First-principles data

| formula | space group | method | result |
|---|---|---|---|
| ordered Hf0.5Zr0.5CoAs | P-4m2 | BEEF-vdW | unit cell volume (6 atoms) 99.34 Å³ |
| MgCd2O3 | Cmc2_1 | r2SCAN | unit cell volume (24 atoms) 349.7 Å³ |
| Ta3Cr2 | I4/mmm | HSE06 | unit cell volume 153.2 Å³; number of formula units Z 2 |
| Fe3Co7 | P4/mmm | r2SCAN | unit cell volume 112.2 Å³; number of atoms in the cell 10 |
| Ti2CTe2 | I4/mmm | rev-vdW-DF2 | unit cell volume (Z = 2) 223.1 Å³ |
| B33 ZrNi | Cmcm | LDA | unit cell volume (8 atoms) 125.7 Å³; volume per atom 15.71 Å³ |
| 9R-Si | R-3m | r2SCAN | unit cell volume (hexagonal axes, 18 atoms) 362.9 Å³ |
| Ni2AuCuSn4 | P-31m | PBEsol | unit cell volume (Z = 3) 441.5 Å³ |